| formula | symmetry | method | result |
|---|---|---|---|
| C4H12F6N10Si | P-1 | r²SCAN+rVV10 | electron density of states mass 3.6 m_e; effective density of conduction states at 300 K 1.7e+20 per cm³; distance to the next conduction band 0.35 eV; hole mass 4.3 m_e; hole density of states mass 4.9 m_e; effective density of valence states at 300 K 2.8e+20 per cm³ |
| Zn2FeWO6 | P21/c | r²SCAN+U | electron density of states mass 1.8 m_e; effective density of conduction states at 300 K 6e+19 per cm³; distance to the next conduction band of its spin 0.00 eV; hole mass 25 m_e; hole density of states mass 15 m_e; effective density of valence states at 300 K 1.4e+21 per cm³ |